Computed values

Ca4CoO5 (space group No. 12) | r2SCAN+U | mass per unit volume 3.86 g/cc | energy relative to the most stable decomposition products 41 meV per atom
SrV2Sb2O7 (space group No. 155) | r²SCAN | max. atomic spin moment m_s 1.740 Bohr magnetons
AgSn (space group P-3m1), on the lattice of AgAl | LDA (remark: without LO-TO splitting) | highest phonon wavenumber at q = 0 (without LO–TO splitting) 270 1/cm
LiIrGa2 (space group Fm-3m), at 6 GPa | GGA-PBEsol (remark: without LO-TO splitting) | highest phonon wavenumber at q = 0 (without LO–TO splitting) 407 1/cm